| crystal | space group | theory | result |
|---|---|---|---|
| LaPt2Sn | No. 194 | r2SCAN | volume of the unit cell (Z = 2) 177.7 Å³ |
| PtCd2Zn2 | No. 224 | r2SCAN | cell volume 215.6 Å³; number of atoms in the cell 10 |
| Sr2N3 | No. 1 | r2SCAN | cell volume V (Z = 4) 326.4 Å³; volume per atom 16.32 Å³ |
| Li2PdO2 | No. 71 | PBEsol | volume of the unit cell 102.2 Å³; number of formula units Z 2 |
| Ge3Sn2Se5 | No. 139 | PBEsol | unit cell volume 473.3 Å³; number of formula units Z 2 |
| KNaO | No. 70 | PBE | volume of the conventional unit cell (48 atoms) 901.9 Å³ |
| Ti2Ta3NbN6 | No. 187 | PBEsol | volume of the conventional unit cell 120.9 Å³; number of formula units Z 1 |
| UTe2Br2 | No. 12 | r2SCAN+rVV10 | unit-cell volume 680.2 Å³; number of formula units Z 4; volume per atom 34.01 Å³ |
| Hf3Ge3N8 | No. 166 | SevenNet-0 (machine-learned potential) | unit cell volume (hexagonal axes, Z = 3) 497.5 Å³ |
| LaMnTi2O6 | No. 26 | r2SCAN | unit cell volume 235.0 Å³; number of formula units Z 2; volume per atom 11.75 Å³ |
| Ta3SnPb2Se6 | P-62m | HSE06 | unit cell volume (12 atoms) 289.3 Å³ |
| CaGdGaHfO6 | Pc | r2SCAN | unit cell volume (20 atoms) 238.8 Å³; volume per atom 11.94 Å³ |
| TaW6 | No. 148 | PET-MAD-S 1.6 (machine-learned potential) | conventional cell volume (hexagonal axes) 340.1 Å³; number of formula units Z 3; volume per atom 16.20 Å³ |
| ordered Ba0.5Sr0.5TiO3 | No. 38 | r2SCAN | volume of the unit cell 249.3 Å³; number of atoms in the cell 20 |
| SnBrF | P4/nmm | r2SCAN | conventional cell volume (Z = 2) 132.7 Å³ |
| TaCr2N | Cmmm | r2SCAN | volume of the conventional unit cell 92.57 Å³; number of atoms in the cell 8 |
| CsHg3 | No. 194 | r2SCAN+rVV10 | cell volume V 277.5 Å³; number of formula units Z 2; volume per atom 34.69 Å³ |
| NdCr4Al8 | No. 139 | r2SCAN | volume of the conventional unit cell 430.8 Å³; number of atoms in the cell 26 |
| KBaTa2O6 | No. 225 | MS2 | conventional cell volume (Z = 4) 527.6 Å³; volume per atom 13.19 Å³ |
| MnCo3 | No. 221 | PBEsol | cell volume 40.65 Å³; number of atoms in the cell 4 |
| Ba3Sr3AsP2Br3 | No. 8 | PET-MAD-S 1.6 (machine-learned potential) | cell volume (Z = 2) 841.8 Å³ |
| Ag2GaBSSe3 | P1 | PBEsol | conventional cell volume 163.2 Å³; number of formula units Z 1; volume per atom 20.39 Å³ |
| Y3P2Se | No. 71 | r2SCAN | cell volume 278.4 Å³; number of atoms in the cell 12; volume per atom 23.20 Å³ |
| Mg3Cd2BeSe6 | No. 156 | HSE06 | cell volume 308.0 Å³; number of atoms in the cell 12 |
| AlAs | No. 205 | GFN1-xTB (tight binding) | cell volume V 310.1 Å³; number of atoms in the cell 16 |
| V2AgAl | No. 139 | r2SCAN | unit cell volume 126.6 Å³; number of formula units Z 2 |
| KNaSmNbO5 | P4/nmm | HSE06 | conventional cell volume 267.1 Å³; number of atoms in the cell 18 |
| Gd2Hf2O7 | Fd-3m | BEEF-vdW | volume of the conventional unit cell (88 atoms) 1207 Å³ |
| KScTe2 | No. 194 | r2SCAN+rVV10 | volume of the conventional unit cell 256.2 Å³; number of atoms in the cell 8 |
| BaPbTi2O6 | No. 107 | PET-OMat-S+D3(BJ) (machine-learned potential) | conventional cell volume 259.7 Å³; number of formula units Z 2; volume per atom 12.98 Å³ |
| LiScIrAs | No. 216 | vdW-DF3-opt1 | unit cell volume 236.6 Å³; number of atoms in the cell 16; volume per atom 14.78 Å³ |
| LaAuSb2 | No. 129 | PET-OMat-S (machine-learned potential) | unit cell volume 211.7 Å³; number of atoms in the cell 8 |